Calculations on NaSbO2(OH)2 (P-1, triclinic) with r2SCAN+rVV10 yield a unit-cell volume (8 atoms) of 87.44 Å³ and a volume per atom of 10.93 Å³.
Calculations on Bi2TeO6 (Cmce, orthorhombic) with r2SCANh yield a unit cell volume (Z = 4) of 478.4 Å³.
Calculations on B1 ZrN with DFT (PBEsol) (remark: doubtful) yield a unit cell volume of 94.47 Å³ and a number of formula units Z of 4.
With DFT-LDA, we obtain for SrB6 (Pm-3m, cubic) a conventional cell volume of 70.80 Å³, a number of atoms in the cell of 7 and a volume per atom of 10.11 Å³.
With r2SCAN+rVV10, we obtain for stibiotantalite (TaSbO4) a unit cell volume (Z = 4) of 319.2 Å³.
Calculations on MgZn2O3 (C2) with PET-OMAD-S (machine-learned potential) yield a volume of the unit cell (Z = 4) of 284.2 Å³ and a volume per atom of 11.84 Å³.
Calculations on In2Al4N3Sb3 (P3m1, trigonal) with DFT (PBEsol) yield a volume of the conventional unit cell of 244.3 Å³, a number of atoms in the cell of 12 and a volume per atom of 20.36 Å³.
Calculations on Ca2ZnGe3 (P6_3/mmc, hexagonal) with r2SCAN meta-GGA yield a unit-cell volume of 267.0 Å³, a number of atoms in the cell of 12 and a volume per atom of 22.25 Å³.
Calculations on MgZn4S5 (P3m1, trigonal) with r2SCAN meta-GGA yield a volume of the conventional unit cell of 403.8 Å³ and a number of formula units Z of 2.
Calculations on La2WO6 (I-42m, tetragonal) with PET-OMAD-S (machine-learned potential) yield a unit cell volume (18 atoms) of 305.5 Å³.
With optB88-vdW, we obtain for EuF2 (Fm-3m, cubic) a unit-cell volume of 197.6 Å³ and a number of formula units Z of 4.
Calculations on LiUAsN (P4/nmm, tetragonal) with r2SCAN meta-GGA yield a unit cell volume of 129.1 Å³ and a number of formula units Z of 2.
With r2SCAN meta-GGA, we obtain for AuSb2 (Pa-3) a cell volume (12 atoms) of 305.4 Å³.
Calculations on Sn2Ge5C (R3m) with GFN1-xTB (tight binding) yield a unit cell volume (hexagonal axes) of 543.1 Å³, a number of formula units Z of 3 and a volume per atom of 22.63 Å³.
With PET-OMat-S (machine-learned potential), we obtain for SrLiMnAs2 (I-4m2) a volume of the unit cell of 210.2 Å³, a number of formula units Z of 2 and a volume per atom of 21.02 Å³.
With GFN1-xTB (tight binding), we obtain for Ga8P4As3Sb (P3m1, trigonal) a unit-cell volume of 380.4 Å³ and a number of formula units Z of 1.
With DFT (PBEsol), we obtain for Mg10CdPb (P-62m, hexagonal) a cell volume V of 270.3 Å³ and a number of atoms in the cell of 12.
With r2SCAN meta-GGA, we obtain for TlGaPBi (Cc, monoclinic) a volume of the unit cell (16 atoms) of 467.2 Å³.
Calculations on Gd3InO6 (R-3, rhombohedral) with HSE06 hybrid DFT yield a conventional cell volume (hexagonal axes, Z = 6) of 902.4 Å³.
With DFT (PBEsol), we obtain for LiGaS2 (I-42d, tetragonal) a cell volume V (16 atoms) of 315.4 Å³ and a volume per atom of 19.71 Å³.
With DFT (PBEsol), we obtain for Ba6SiGeO10 (I-42m, tetragonal) a cell volume of 595.6 Å³, a number of atoms in the cell of 36 and a volume per atom of 16.54 Å³.
Calculations on CuInW2O8 (C2/c, monoclinic) with HSEsol yield a volume of the unit cell of 548.7 Å³ and a number of atoms in the cell of 48.
With DFT (PBEsol), we obtain for YZnGa (Imm2) a volume of the unit cell of 231.5 Å³ and a number of formula units Z of 4.
With r2SCAN meta-GGA, we obtain for Ba2TaGeO6 (P4/mmm, tetragonal) a unit-cell volume (Z = 1) of 136.4 Å³.
With PBE+D3(BJ), we obtain for SnCuO2 (P4mm) a conventional cell volume (4 atoms) of 60.45 Å³.
With DFT (PBEsol), we obtain for TiTa3 (P4/nmm, tetragonal) a unit cell volume (8 atoms) of 139.1 Å³.
With DFT (PBE), we obtain for Co3PdSiGe (Pm) a unit cell volume of 145.9 Å³ and a number of formula units Z of 2.
With PET-OMAD-S (machine-learned potential), we obtain for CaCuO2 (Cmcm, orthorhombic) a unit cell volume (16 atoms) of 197.2 Å³.
Calculations on InGe2SbTe5 (P3m1, trigonal) with r2SCAN+rVV10 yield a cell volume V of 267.5 Å³ and a number of formula units Z of 1.
With MACE-MPA-0 (machine-learned potential), we obtain for InNiSn (P4/nmm, tetragonal) a unit cell volume (6 atoms) of 121.1 Å³.
Calculations on Ti2SnPtTe8 (P2/m) with rev-vdW-DF2 yield a unit cell volume of 340.7 Å³, a number of atoms in the cell of 12 and a volume per atom of 28.39 Å³.
With r2SCAN meta-GGA, we obtain for RbLiSnF6 (P312) a volume of the unit cell of 151.5 Å³ and a number of atoms in the cell of 9.